First-principles data

Calculations on mobile electrons in hexagonal Li3P with r²SCAN+SOC yield a S at carrier concentration 1e+18 cm⁻³ and T = 300 K of -405 μV K⁻¹, a S at carrier concentration 1e+19 cm⁻³ and T = 300 K of -214 μV K⁻¹ and a S at carrier concentration 1e+20 cm⁻³ and T = 300 K of -69 μV K⁻¹.
With HSE06+SOC, we obtain for holes in B8O (Cm) a S at carrier concentration 1e+18 cm⁻³ and T = 300 K of 420 μV K⁻¹, a S at carrier concentration 1e+19 cm⁻³ and T = 300 K of 230 μV K⁻¹, a S at carrier concentration 1e+20 cm⁻³ and T = 300 K of 78 μV K⁻¹ and a S at carrier concentration 1e+21 cm⁻³ and T = 300 K of 71 μV K⁻¹.
With r²SCAN+SOC, we obtain for mobile electrons in PbTe (P6_3/mmc, No. 194) (remark: The undoped crystal's own electrons and holes change the coefficient by 10 μV/K or more up to 10¹⁹ per cm³ at 300 K, up to 10²⁰ at 600 K and up to 10²⁰ at 900 K, and the second set's often at heavier doping and lower temperature too. Those values, of which some even have their sign reversed, hang on the overlap, and on giving electrons and holes the same relaxation time. r2SCAN can close a real gap. HSE06 gives these bands no gap) a S at carrier concentration 1e+20 cm⁻³ and T = 300 K of -37 μV K⁻¹ and a S at carrier concentration 1e+21 cm⁻³ and T = 300 K of -21 μV K⁻¹.
Calculations on mobile electrons in Rb2KScF6 (I4/m, No. 87) with r²SCAN+SOC yield a S at carrier concentration 1e+18 cm⁻³ and T = 300 K of -413 μV K⁻¹, a S at carrier concentration 1e+19 cm⁻³ and T = 300 K of -222 μV K⁻¹, a S at carrier concentration 1e+20 cm⁻³ and T = 300 K of -68 μV K⁻¹ and a S at carrier concentration 1e+21 cm⁻³ and T = 300 K of -1 μV K⁻¹.
Calculations on mobile electrons in Ba2TbSbO6 (Fm-3m, No. 225) with HSE06 yield a S at carrier concentration 1e+18 cm⁻³ and T = 300 K of -366 μV K⁻¹, a S at carrier concentration 1e+19 cm⁻³ and T = 300 K of -180 μV K⁻¹ and a S at carrier concentration 1e+20 cm⁻³ and T = 300 K of -53 μV K⁻¹.
Calculations on electrons in Sr2MgTeO6 (C2/m) with r²SCAN+SOC yield a S at carrier concentration 1e+18 cm⁻³ and T = 300 K of -391 μV K⁻¹, a S at carrier concentration 1e+19 cm⁻³ and T = 300 K of -201 μV K⁻¹ and a S at carrier concentration 1e+20 cm⁻³ and T = 300 K of -63 μV K⁻¹.
Calculations on mobile electrons in LaTe2 (Pma2, No. 28) with HSE06+SOC yield a S at carrier concentration 1e+18 cm⁻³ and T = 300 K of 130 μV K⁻¹, a S at carrier concentration 1e+19 cm⁻³ and T = 300 K of 114 μV K⁻¹, a S at carrier concentration 1e+20 cm⁻³ and T = 300 K of -84 μV K⁻¹ and a S at carrier concentration 1e+21 cm⁻³ and T = 300 K of -40 μV K⁻¹.
With r²SCAN+SOC, we obtain for mobile electrons in zircon-type YPO4 a S at carrier concentration 1e+18 cm⁻³ and T = 300 K of -685 μV K⁻¹, a S at carrier concentration 1e+19 cm⁻³ and T = 300 K of -487 μV K⁻¹, a S at carrier concentration 1e+20 cm⁻³ and T = 300 K of -292 μV K⁻¹ and a S at carrier concentration 1e+21 cm⁻³ and T = 300 K of -118 μV K⁻¹.
With HSE06+SOC, we obtain for mobile electrons in LiMgAuSn (F-43m, No. 216) a S at carrier concentration 1e+18 cm⁻³ and T = 300 K of 0 μV K⁻¹, a S at carrier concentration 1e+19 cm⁻³ and T = 300 K of 0 μV K⁻¹, a S at carrier concentration 1e+20 cm⁻³ and T = 300 K of 0 μV K⁻¹ and a S at carrier concentration 1e+21 cm⁻³ and T = 300 K of -1 μV K⁻¹.
Calculations on mobile electrons in CdZn4O5 (I-4m2, No. 119) with HSE06+SOC yield a S at carrier concentration 1e+18 cm⁻³ and T = 300 K of -309 μV K⁻¹, a S at carrier concentration 1e+19 cm⁻³ and T = 300 K of -133 μV K⁻¹ and a S at carrier concentration 1e+20 cm⁻³ and T = 300 K of -36 μV K⁻¹.
With HSE06+SOC, we obtain for positive charge carriers (holes) in Bi3(TeO6)(BO3) (P6_3, No. 173) a S at carrier concentration 1e+18 cm⁻³ and T = 300 K of 569 μV K⁻¹, a S at carrier concentration 1e+19 cm⁻³ and T = 300 K of 373 μV K⁻¹, a S at carrier concentration 1e+20 cm⁻³ and T = 300 K of 193 μV K⁻¹ and a S at carrier concentration 1e+21 cm⁻³ and T = 300 K of 71 μV K⁻¹.
Calculations on positive charge carriers (holes) in Ga4BiAs3 (Amm2, No. 38) with r²SCAN+SOC (remark: The undoped crystal's own electrons and holes change the coefficient by 10 μV/K or more up to 10¹⁹ per cm³ at 300 K, up to 10²⁰ at 600 K and up to 10²⁰ at 900 K, and the second set's often at heavier doping and lower temperature too. Those values, of which some even have their sign reversed, hang on the overlap, and on giving electrons and holes the same relaxation time. r2SCAN can close a real gap. HSE06 gives these bands a gap of 0.04 eV) yield a S at carrier concentration 1e+18 cm⁻³ and T = 300 K of 13 μV K⁻¹, a S at carrier concentration 1e+19 cm⁻³ and T = 300 K of 74 μV K⁻¹, a S at carrier concentration 1e+20 cm⁻³ and T = 300 K of 66 μV K⁻¹ and a S at carrier concentration 1e+21 cm⁻³ and T = 300 K of 16 μV K⁻¹.
With HSE06+SOC, we obtain for mobile electrons in LaYCu2O2Te2 (P4mm, No. 99) a S at carrier concentration 1e+18 cm⁻³ and T = 300 K of -538 μV K⁻¹, a S at carrier concentration 1e+19 cm⁻³ and T = 300 K of -340 μV K⁻¹, a S at carrier concentration 1e+20 cm⁻³ and T = 300 K of -148 μV K⁻¹ and a S at carrier concentration 1e+21 cm⁻³ and T = 300 K of -32 μV K⁻¹.
With r²SCAN+SOC, we obtain for positive charge carriers (holes) in LaRhTeO6 (P-31c, No. 163) (remark: The holes are so heavy that they may hop rather than move in bands, which the calculation assumes) a S at carrier concentration 1e+18 cm⁻³ and T = 300 K of 830 μV K⁻¹, a S at carrier concentration 1e+19 cm⁻³ and T = 300 K of 632 μV K⁻¹, a S at carrier concentration 1e+20 cm⁻³ and T = 300 K of 433 μV K⁻¹ and a S at carrier concentration 1e+21 cm⁻³ and T = 300 K of 232 μV K⁻¹.
Calculations on positive charge carriers (holes) in Ba(C2H2O4)(C2O4)·2H2O (C2/c, No. 15) with HSE06+SOC (remark: The holes are so heavy that they may hop rather than move in bands, which the calculation assumes) yield a S at carrier concentration 1e+18 cm⁻³ and T = 300 K of 770 μV K⁻¹, a S at carrier concentration 1e+19 cm⁻³ and T = 300 K of 572 μV K⁻¹, a S at carrier concentration 1e+20 cm⁻³ and T = 300 K of 373 μV K⁻¹ and a S at carrier concentration 1e+21 cm⁻³ and T = 300 K of 173 μV K⁻¹.
Calculations on positive charge carriers (holes) in Ca2BiVO6 (Cmc2_1, No. 36) with HSE06+SOC yield a S at carrier concentration 1e+18 cm⁻³ and T = 300 K of 707 μV K⁻¹, a S at carrier concentration 1e+19 cm⁻³ and T = 300 K of 508 μV K⁻¹, a S at carrier concentration 1e+20 cm⁻³ and T = 300 K of 309 μV K⁻¹ and a S at carrier concentration 1e+21 cm⁻³ and T = 300 K of 108 μV K⁻¹.
Calculations on holes in Sr2Hf3O8 (C2/m) with HSE06+SOC yield a S at carrier concentration 1e+18 cm⁻³ and T = 300 K of 696 μV K⁻¹, a S at carrier concentration 1e+19 cm⁻³ and T = 300 K of 498 μV K⁻¹, a S at carrier concentration 1e+20 cm⁻³ and T = 300 K of 301 μV K⁻¹ and a S at carrier concentration 1e+21 cm⁻³ and T = 300 K of 119 μV K⁻¹.
With HSE06+SOC, we obtain for positive charge carriers (holes) in Bi2Te3 (R3m, No. 160) a S at carrier concentration 1e+18 cm⁻³ and T = 300 K of 459 μV K⁻¹, a S at carrier concentration 1e+19 cm⁻³ and T = 300 K of 335 μV K⁻¹, a S at carrier concentration 1e+20 cm⁻³ and T = 300 K of 150 μV K⁻¹ and a S at carrier concentration 1e+21 cm⁻³ and T = 300 K of 66 μV K⁻¹.
Calculations on electrons in Sr3GeO (Pnma) with r²SCAN+SOC (remark: The undoped crystal's own electrons and holes change the coefficient by 10 μV/K or more up to 10¹⁸ per cm³ at 600 K and up to 10¹⁹ at 900 K, and the second set's often at heavier doping and lower temperature too. Those values hang on the gap, and on giving electrons and holes the same relaxation time. r2SCAN usually makes a gap too narrow. HSE06 gives these bands a gap of 0.70 eV) yield a S at carrier concentration 1e+18 cm⁻³ and T = 300 K of -356 μV K⁻¹, a S at carrier concentration 1e+19 cm⁻³ and T = 300 K of -186 μV K⁻¹ and a S at carrier concentration 1e+20 cm⁻³ and T = 300 K of -77 μV K⁻¹.
Calculations on positive charge carriers (holes) in Cd2Os(CN)6 (P-31m, No. 162) with HSE06+SOC yield a S at carrier concentration 1e+18 cm⁻³ and T = 300 K of 524 μV K⁻¹, a S at carrier concentration 1e+19 cm⁻³ and T = 300 K of 329 μV K⁻¹, a S at carrier concentration 1e+20 cm⁻³ and T = 300 K of 154 μV K⁻¹ and a S at carrier concentration 1e+21 cm⁻³ and T = 300 K of 62 μV K⁻¹.
With HSE06+SOC, we obtain for holes in ThSiSe (I4/mmm) a S at carrier concentration 1e+18 cm⁻³ and T = 300 K of 23 μV K⁻¹, a S at carrier concentration 1e+19 cm⁻³ and T = 300 K of 23 μV K⁻¹ and a S at carrier concentration 1e+21 cm⁻³ and T = 300 K of 28 μV K⁻¹.
With r²SCAN+SOC, we obtain for mobile electrons in Mg3BN3 (P4/mmm, No. 123) (remark: The undoped crystal's own electrons and holes change the coefficient by 10 μV/K or more up to 10¹⁸ per cm³ at 600 K and up to 10¹⁹ at 900 K, and the second set's often at heavier doping and lower temperature too. Those values hang on the gap, and on giving electrons and holes the same relaxation time. r2SCAN usually makes a gap too narrow. HSE06 gives these bands a gap of 1.26 eV) a S at carrier concentration 1e+18 cm⁻³ and T = 300 K of -349 μV K⁻¹, a S at carrier concentration 1e+19 cm⁻³ and T = 300 K of -165 μV K⁻¹ and a S at carrier concentration 1e+20 cm⁻³ and T = 300 K of -49 μV K⁻¹.
With HSE06+SOC, we obtain for mobile electrons in chalcopyrite LiGaTe2 a S at carrier concentration 1e+18 cm⁻³ and T = 300 K of -562 μV K⁻¹, a S at carrier concentration 1e+19 cm⁻³ and T = 300 K of -366 μV K⁻¹, a S at carrier concentration 1e+20 cm⁻³ and T = 300 K of -188 μV K⁻¹ and a S at carrier concentration 1e+21 cm⁻³ and T = 300 K of -72 μV K⁻¹.
Calculations on positive charge carriers (holes) in Mg3In2F8 (C2/m, No. 12) with HSE06+SOC yield a S at carrier concentration 1e+18 cm⁻³ and T = 300 K of 577 μV K⁻¹, a S at carrier concentration 1e+19 cm⁻³ and T = 300 K of 379 μV K⁻¹, a S at carrier concentration 1e+20 cm⁻³ and T = 300 K of 189 μV K⁻¹ and a S at carrier concentration 1e+21 cm⁻³ and T = 300 K of 48 μV K⁻¹.